Computed values

1. Ti4PtCu (space group P4/mmm): BEEF-vdW formation energy -0.4 eV per atom
2. YPSe3S (space group P-1), hydrogen interstitial defect (H_i): DD-RSH-CAM transition level above valence band (+1/-1) 1.90 eV, transition level below conduction band (+1/-1) 0.69 eV
3. AuInO2 (space group R-3m), temperature: 300, mass of: Au, mass: 63.5: Boltzmann equation in r2SCAN+rVV10, with Au's mass set to 63.5 share of the lattice thermal conductivity that is tunnelling between modes at 300 K by the Boltzmann equation in r2SCAN, with one element's mass changed 0.37 %, share of the heat-carrying phonons' scattering that is by four-phonon collisions at 300 K by the Boltzmann equation in r2SCAN, with one element's mass changed 13.6 %, free path beyond which half of the heat is carried at 300 K by the Boltzmann equation in r2SCAN, with one element's mass changed 110.8 nm, lattice thermal conductivity along a at 300 K by the Boltzmann equation in r2SCAN, with one element's mass changed 22.10 W/(m K), lattice thermal conductivity along b at 300 K by the Boltzmann equation in r2SCAN, with one element's mass changed 22.10 W/(m K), lattice thermal conductivity along c at 300 K by the Boltzmann equation in r2SCAN, with one element's mass changed 37.15 W/(m K)
4. Tl(HF)2(AsF6) (space group C2/m): r2SCAN shifted to the HSE06 gap onset of direct absorption at 1 per μm 6.78 eV, computed onset above band gap 0.47 eV, onset of direct absorption at 10 per μm 6.91 eV, direct absorption at 589 nm 0.00 per μm, efficiency of an ideal solar cell 0.5 μm thick by direct absorption 0.0 %
5. Hf5ScRu4Ga2 (space group I4/mmm): r2SCAN+D3(BJ) volume 17 Å³ per atom
6. rhombohedral BiFeO3 (space group R3c), zirconium atom occupying an iron lattice site (Zr_Fe), 1/8 substitution: DFT (PBEsol) (remark: doubtful: the moment doesn't fit the electron count, so bands are partly filled on this k-mesh) net spin moment of the cell 4.54 μB, largest spin moment on one atom 3.576 μB
7. Ti4GeC2P (space group P-6m2): MS-B86bl density of states within about 0.2 eV of the Fermi level 0.374 states/eV per atom
8. ordered Rb2Sn0.5Ge0.5Te3 (space group P1): r2SCAN+rVV10 band centre from the valence band top (filled shells, Ge 4s) -8.92 eV, electrons per atom (filled shells, Ge 4p) 2.5, electrons per atom (filled shells, Te 5s) 1.8, band centre from the valence band top (filled shells, Te 5s) -9.97 eV, electrons per atom (filled shells, Te 5p) 4.7, band centre from the valence band top (filled shells, Te 5p) -1.25 eV